* TlAgI2 in I4/mcm, no. 140, electrons in the conduction band: HSE06 + spin-orbit coupling thermoelectric power (TEP) at 900 K with doping of 1e+18 per cubic centimetre -549 μV K⁻¹, thermoelectric power (TEP) at 900 K with doping of 1e+19 per cubic centimetre -352 μV K⁻¹, thermoelectric power (TEP) at 900 K with doping of 1e+20 per cubic centimetre -168 μV K⁻¹
* Li7TaO6 in R3, electrons: r2SCAN + spin-orbit coupling (remark: The electrons are so heavy that they may hop rather than move in bands, which the calculation assumes) thermoelectric power (TEP) at 900 K with doping of 1e+18 per cubic centimetre -855 μV K⁻¹, thermoelectric power (TEP) at 900 K with doping of 1e+19 per cubic centimetre -656 μV K⁻¹, thermoelectric power (TEP) at 900 K with doping of 1e+20 per cubic centimetre -458 μV K⁻¹, thermoelectric power (TEP) at 900 K with doping of 1e+21 per cubic centimetre -257 μV K⁻¹
* Ba8As5F in I-4, electrons: HSE06 + spin-orbit coupling thermoelectric power (TEP) at 900 K with doping of 1e+18 per cubic centimetre -573 μV K⁻¹, thermoelectric power (TEP) at 900 K with doping of 1e+19 per cubic centimetre -377 μV K⁻¹, thermoelectric power (TEP) at 900 K with doping of 1e+20 per cubic centimetre -196 μV K⁻¹, thermoelectric power (TEP) at 900 K with doping of 1e+21 per cubic centimetre -75 μV K⁻¹
* Ca2(Se2O5)(SeO3) in P-1, no. 2, electrons in the conduction band: r2SCAN + spin-orbit coupling thermoelectric power (TEP) at 900 K with doping of 1e+18 per cubic centimetre -730 μV K⁻¹, thermoelectric power (TEP) at 900 K with doping of 1e+19 per cubic centimetre -532 μV K⁻¹, thermoelectric power (TEP) at 900 K with doping of 1e+20 per cubic centimetre -332 μV K⁻¹, thermoelectric power (TEP) at 900 K with doping of 1e+21 per cubic centimetre -125 μV K⁻¹
* La4O4Se2S in Amm2, no. 38, hole transport: r2SCAN + spin-orbit coupling thermoelectric power (TEP) at 900 K with doping of 1e+18 per cubic centimetre 767 μV K⁻¹, thermoelectric power (TEP) at 900 K with doping of 1e+19 per cubic centimetre 568 μV K⁻¹, thermoelectric power (TEP) at 900 K with doping of 1e+20 per cubic centimetre 372 μV K⁻¹, thermoelectric power (TEP) at 900 K with doping of 1e+21 per cubic centimetre 179 μV K⁻¹
* Li2W2O7 in P-1, no. 2, electrons in the conduction band: HSE06 + spin-orbit coupling (remark: The electrons are so heavy that they may hop rather than move in bands, which the calculation assumes) thermoelectric power (TEP) at 900 K with doping of 1e+18 per cubic centimetre -782 μV K⁻¹, thermoelectric power (TEP) at 900 K with doping of 1e+19 per cubic centimetre -584 μV K⁻¹, thermoelectric power (TEP) at 900 K with doping of 1e+20 per cubic centimetre -385 μV K⁻¹, thermoelectric power (TEP) at 900 K with doping of 1e+21 per cubic centimetre -185 μV K⁻¹
* SnSe2 in Fd-3m, holes: r2SCAN + spin-orbit coupling (remark: The undoped crystal's own electrons and holes change the coefficient by 10 μV/K or more up to 10¹⁹ per cm³ at 600 K and up to 10²⁰ at 900 K, and the second set's often at heavier doping and lower temperature too. Those values, of which some even have their sign reversed, hang on the gap, and on giving electrons and holes the same relaxation time. r2SCAN usually makes a gap too narrow. HSE06 gives these bands a gap of 0.92 eV) thermoelectric power (TEP) at 900 K with doping of 1e+18 per cubic centimetre -155 μV K⁻¹, thermoelectric power (TEP) at 900 K with doping of 1e+19 per cubic centimetre 0 μV K⁻¹, thermoelectric power (TEP) at 900 K with doping of 1e+20 per cubic centimetre 388 μV K⁻¹, thermoelectric power (TEP) at 900 K with doping of 1e+21 per cubic centimetre 227 μV K⁻¹
* ZnSnP14 in Pnma, holes: r2SCAN + spin-orbit coupling (remark: The undoped crystal's own electrons and holes change the coefficient by 10 μV/K or more up to 10¹⁸ per cm³ at 900 K, and the second set's often at heavier doping and lower temperature too. Those values hang on the gap, and on giving electrons and holes the same relaxation time. r2SCAN usually makes a gap too narrow. In the DFT code and without spin-orbit coupling, HSE06 gives these bands a gap of 1.88 eV) thermoelectric power (TEP) at 900 K with doping of 1e+18 per cubic centimetre 721 μV K⁻¹, thermoelectric power (TEP) at 900 K with doping of 1e+19 per cubic centimetre 540 μV K⁻¹, thermoelectric power (TEP) at 900 K with doping of 1e+20 per cubic centimetre 343 μV K⁻¹, thermoelectric power (TEP) at 900 K with doping of 1e+21 per cubic centimetre 151 μV K⁻¹
* TiRhAs in F-43m, no. 216, hole transport: HSE06 + spin-orbit coupling thermoelectric power (TEP) at 900 K with doping of 1e+18 per cubic centimetre 741 μV K⁻¹, thermoelectric power (TEP) at 900 K with doping of 1e+19 per cubic centimetre 543 μV K⁻¹, thermoelectric power (TEP) at 900 K with doping of 1e+20 per cubic centimetre 348 μV K⁻¹, thermoelectric power (TEP) at 900 K with doping of 1e+21 per cubic centimetre 171 μV K⁻¹
* Mg2CdSe3 in Cc, no. 9, electrons in the conduction band: HSE06 + spin-orbit coupling thermoelectric power (TEP) at 900 K with doping of 1e+18 per cubic centimetre -426 μV K⁻¹, thermoelectric power (TEP) at 900 K with doping of 1e+19 per cubic centimetre -234 μV K⁻¹, thermoelectric power (TEP) at 900 K with doping of 1e+20 per cubic centimetre -84 μV K⁻¹
* LiLa4CuO8 in Cmmm, no. 65, electrons in the conduction band: r2SCAN + spin-orbit coupling (remark: The undoped crystal's own electrons and holes change the coefficient by 10 μV/K or more up to 10¹⁸ per cm³ at 900 K, and the second set's often at heavier doping and lower temperature too. Those values hang on the gap, and on giving electrons and holes the same relaxation time. r2SCAN usually makes a gap too narrow. HSE06 gives these bands a gap of 2.64 eV) thermoelectric power (TEP) at 900 K with doping of 1e+18 per cubic centimetre -419 μV K⁻¹, thermoelectric power (TEP) at 900 K with doping of 1e+19 per cubic centimetre -554 μV K⁻¹, thermoelectric power (TEP) at 900 K with doping of 1e+20 per cubic centimetre -364 μV K⁻¹, thermoelectric power (TEP) at 900 K with doping of 1e+21 per cubic centimetre -165 μV K⁻¹
* TaVO5 in P21/c, no. 14, hole transport: HSE06 thermoelectric power (TEP) at 900 K with doping of 1e+18 per cubic centimetre 784 μV K⁻¹, thermoelectric power (TEP) at 900 K with doping of 1e+19 per cubic centimetre 585 μV K⁻¹, thermoelectric power (TEP) at 900 K with doping of 1e+20 per cubic centimetre 387 μV K⁻¹, thermoelectric power (TEP) at 900 K with doping of 1e+21 per cubic centimetre 189 μV K⁻¹
* RbNaS in P4/nmm, holes: r2SCAN + spin-orbit coupling thermoelectric power (TEP) at 900 K with doping of 1e+18 per cubic centimetre 838 μV K⁻¹, thermoelectric power (TEP) at 900 K with doping of 1e+19 per cubic centimetre 639 μV K⁻¹, thermoelectric power (TEP) at 900 K with doping of 1e+20 per cubic centimetre 442 μV K⁻¹, thermoelectric power (TEP) at 900 K with doping of 1e+21 per cubic centimetre 254 μV K⁻¹
* Sr(OH)2 in Pnma, electrons: HSE06 + spin-orbit coupling thermoelectric power (TEP) at 900 K with doping of 1e+18 per cubic centimetre -538 μV K⁻¹, thermoelectric power (TEP) at 900 K with doping of 1e+19 per cubic centimetre -342 μV K⁻¹, thermoelectric power (TEP) at 900 K with doping of 1e+20 per cubic centimetre -159 μV K⁻¹
* MgCuAs in P4/nmm, electrons: HSE06 + spin-orbit coupling thermoelectric power (TEP) at 900 K with doping of 1e+18 per cubic centimetre 68 μV K⁻¹, thermoelectric power (TEP) at 900 K with doping of 1e+19 per cubic centimetre 14 μV K⁻¹, thermoelectric power (TEP) at 900 K with doping of 1e+20 per cubic centimetre -174 μV K⁻¹, thermoelectric power (TEP) at 900 K with doping of 1e+21 per cubic centimetre -82 μV K⁻¹
* CuAlCl4 in P-42c, electrons: HSE06 + spin-orbit coupling thermoelectric power (TEP) at 900 K with doping of 1e+18 per cubic centimetre -524 μV K⁻¹, thermoelectric power (TEP) at 900 K with doping of 1e+19 per cubic centimetre -328 μV K⁻¹, thermoelectric power (TEP) at 900 K with doping of 1e+20 per cubic centimetre -149 μV K⁻¹